DFT results

| Compound | Space group | System | Method | Remark | Result |
|---|---|---|---|---|---|
| tetragonal MgZr₄N₅ | I4/m | - | DFT (r2SCAN) | 100% if the elements aren't told apart | share of the equilibrium shape on its main form of face 67 % |
| monoclinic SrTiO | P2/c | - | DFT (r2SCAN) | - | calculated band gap 0.0 eV |
| 2H-MoS2 | P63/mmc | Nb on Mo's site next to a vacancy of S | hybrid DFT (HSE06) | - | binding energy (positive if they attract) (Fermi level at the valence band's top) 0.10 eV; binding energy (positive if they attract) (Fermi level at mid-gap) 0.08 eV; binding energy (positive if they attract) (Fermi level at the conduction band's bottom) -0.48 eV; binding energy (positive if they attract) (between neutral defects) 0.10 eV |
| orthorhombic BaGaF₅ | P2₁2₁2₁ | Y at the Ba position (YBa), at the allowed chemical potentials that minimize its formation energy | r²SCAN with HSE06 band edges | - | formation energy with Fermi level at valence band top (charge +1) -4.59 eV; formation energy with Fermi level at valence band top (charge 0) 2.86 eV; formation energy with Fermi level at valence band top (charge -1) 9.33 eV |
| trigonal Ca₃Cu₂Zn₂As₄ | P3̄m1 | p-type carriers | HSE06 + SOC | - | Seebeck coefficient at 300 K (doping 1e+18 per cm³) 333 μV/K; Seebeck coefficient at 300 K (doping 1e+19 per cm³) 166 μV/K; Seebeck coefficient at 300 K (doping 1e+20 per cm³) 65 μV/K |
| CrPSe3S | C2/m | - | r²SCAN+rVV10 | - | rms displacement at 298 K (Se, a) 0.107 Å; rms displacement at 298 K (Se, b) 0.115 Å; rms displacement at 298 K (Se, c) 0.125 Å; rms displacement at 298 K (S, a) 0.094 Å; rms displacement at 298 K (S, b) 0.104 Å; rms displacement at 298 K (S, c) 0.111 Å |
| Ta5FeRu6 | Immm | - | DFT (r2SCAN) | - | states at Fermi level with spin-orbit coupling 0.43 per eV per atom; cohesive energy with spin-orbit coupling 6.93 eV/atom |
| orthorhombic W₂MoAl | Ama2 | - | PET-MAD-S 1.6 (machine-learned potential) | - | volume 15 Å³ per atom |